With r2SCAN+rVV10 with HSE06 band edges, we obtain for orthorhombic Gd3NbO7(010) on monoclinic BiVO4(010) (remark: 4f levels left out) a valence band offset of the film with respect to the substrate of 1.01 eV and a conduction band offset of the film with respect to the substrate of 2.13 eV.